DFT results

We ran r2SCAN on epsilon-Cu3Sn [Pmmn] and found that its electronic contribution to the heat capacity is 0.8 J/(mol K).

We ran r2SCAN+rVV10 on MnPS3 [R-3] and found that its vibrational entropy S_vib at T = 50 K is 11.0 J/(mol K), its vibrational entropy S_vib at T = 100 K is 39.0 J/(mol K), its vibrational entropy S_vib at T = 200 K is 92.0 J/(mol K), its vibrational entropy S_vib at T = 298 K is 132.0 J/(mol K), its vibrational entropy S_vib at T = 600 K is 212.0 J/(mol K) and its vibrational entropy S_vib at T = 1000 K is 274.0 J/(mol K).

When Au9In4 with 4/36 of the Au sublattice occupied by Pt is calculated with r2SCAN, the relative volume of formation is -6.70 %, the enthalpy of formation is -0.204 eV/atom and the formation energy relative to competing phases is 0.024 eV/atom.

We ran PBEsol+DMFT on MgNi2Ga [Fm-3m] and found that its γ is 6.308 mJ/(mol K²).

When SrMg3Ag [P21/m] is calculated with r2SCAN, the formation energy relative to the convex hull is 50 meV per atom, the cohesive energy per atom is 2.08 eV atom⁻¹, the density of states at the Fermi energy is 0.52 per eV per atom, the band-structure Sommerfeld coefficient γ_band is 6.10 mJ/(mol K²) and the mass density is 3.41 g cm⁻³.

We ran r2SCAN+rVV10 on LaZn2Sb2 [P-3m1] and found that its formation energy relative to the convex hull is 93 meV per atom, its cohesive energy per atom is 3.22 eV atom⁻¹, its density of states at the Fermi energy is 0.33 per eV per atom, its band-structure Sommerfeld coefficient γ_band is 3.90 mJ/(mol K²), its mass density is 6.55 g cm⁻³ and its ΔE_f with SOC is -0.578 eV atom⁻¹.

We ran r2SCAN on Na3CoMn3S8 (sodium cobalt manganese sulfide) [R-3m] and found that its formation energy relative to the convex hull is 41 meV per atom, its cohesive energy per atom is 3.72 eV atom⁻¹, its density of states at the Fermi energy is 0.33 per eV per atom, its band-structure Sommerfeld coefficient γ_band is 11.6 mJ/(mol K²) and its mass density is 3.26 g cm⁻³.

When LaCuBN [P4/nmm] is calculated with r2SCAN, the formation energy relative to the convex hull is 103 meV per atom, the cohesive energy per atom is 5.58 eV atom⁻¹, the density of states at the Fermi energy is 0.42 per eV per atom, the band-structure Sommerfeld coefficient γ_band is 4.00 mJ/(mol K²) and the mass density is 6.93 g cm⁻³.

When Bi2S3 (bismuth sulfide) [R-3m] is calculated with r2SCAN+rVV10, harmonic, at constant volume, the harmonic heat capacity at 298 K by r2SCAN is 118.5 J/(mol K). In the lab, Bi2S3 (Pnma) shows a heat capacity of 29.2 cal/(mol K) (298 K).

When YbLu2Po4 [P2/m] is calculated with r2SCAN+rVV10, the formation energy relative to the convex hull is 9 meV per atom, the cohesive energy per atom is 4.31 eV atom⁻¹, the density of states at the Fermi energy is 0.18 per eV per atom, the band-structure Sommerfeld coefficient γ_band is 2.94 mJ/(mol K²), the mass density is 9.34 g cm⁻³ and the ΔE_f with SOC is -1.152 eV atom⁻¹.

When intermetallic Rh2TlAl [P4/mmm] is calculated with r2SCAN, harmonic, the high-to-low edge ratio of the lowest-lying vibrational band gap at the r2SCAN level (1 if no gap opens) is 1.36, the zero-point energy (ZPE) calculated with r2SCAN is 30.5 meV per atom and the S_vib(298 K, r2SCAN) is 140.4 J/(mol K).

We ran r2SCAN on ε-Au3In and found that its formation energy relative to the convex hull is 1 meV per atom, its cohesive energy per atom is 3.31 eV atom⁻¹, its density of states at the Fermi energy is 0.31 per eV per atom, its band-structure Sommerfeld coefficient γ_band is 2.92 mJ/(mol K²), its mass density is 15.92 g cm⁻³ and its ΔE_f with SOC is -0.138 eV atom⁻¹.